Calculated properties

According to HSE06, a pair made of Y replacing Hf and Sr replacing Hf in HZO (Pc) (ordered alloy phase) (remark: the host may rearrange around Sr_Hf–Y_Hf(+2); the host may rearrange around Sr_Hf(+2); the host may rearrange around Y_Hf(+1)) has a binding energy (positive if they attract) (Fermi level at the host's own trapped hole's level) of 0.11 eV.

According to HSE06, a pair made of a H interstitial and Y replacing Hf in orthorhombic hafnia (Pca21) (remark: the host may rearrange around Y_Hf(+1)) has a binding energy (positive if they attract) (Fermi level at the host's own trapped hole's level) of -0.02 eV.

According to r2SCAN, a pair made of a vacancy on the Al sublattice and Ga replacing Al in θ-aluminum oxide (remark: Ga_Al–v_Al(-3) may not be converged; v_Al(-3) may not be converged) has a binding energy (positive if they attract) (Ga_Al(0) + v_Al(-3) → Ga_Al–v_Al(-3)) of 0.12 eV.

At the r2SCAN level, a pair made of a H interstitial and F replacing O in bixbyite indium(III) oxide shows a binding energy (positive if they attract) (F_O(+1) + H_i(+1) → F_O–H_i(+2)) of -0.31 eV.